DFT results

When ZrRh6Ge4 in P-6m2 is calculated with r2SCAN meta-GGA, the unscreened intraband plasma energy is 3.11 eV, the unscreened plasma energy (minimum over polarisation directions) is 2.78 eV, the ħω of the lowest plasmon is 19.97 eV, the solar-weighted absorptance of an optically thick sample is 45 %, the VLT (10 nm film) is 21 % and the hyperbolic window width is 0.00 eV.
When Ca2Bi4Sb in I4/mmm is calculated with r2SCAN+rVV10, the unscreened intraband plasma energy is 6.42 eV, the unscreened plasma energy (minimum over polarisation directions) is 5.28 eV, the ħω of the lowest plasmon is 12.97 eV, the LSPR quality factor −ε′/ε″ (λ = 633 nm) is 2.0, the solar-weighted absorptance of an optically thick sample is 23 % and the VLT (10 nm film) is 39 %.
When TcRe in P-6m2 is calculated with r2SCAN meta-GGA, the unscreened intraband plasma energy is 7.46 eV, the unscreened plasma energy (minimum over polarisation directions) is 7.28 eV, the ħω of the lowest plasmon is 10.80 eV, the solar-weighted absorptance of an optically thick sample is 32 %, the VLT (10 nm film) is 13 % and the hyperbolic window width is 0.00 eV.
We ran r2SCAN meta-GGA on RuFe2ScC in P4/mmm and found that its unscreened intraband plasma energy is 3.06 eV, its unscreened plasma energy (minimum over polarisation directions) is 2.27 eV, its ħω of the lowest plasmon is 11.40 eV, its solar-weighted absorptance of an optically thick sample is 49 %, its VLT (10 nm film) is 26 % and its hyperbolic window width is 0.00 eV.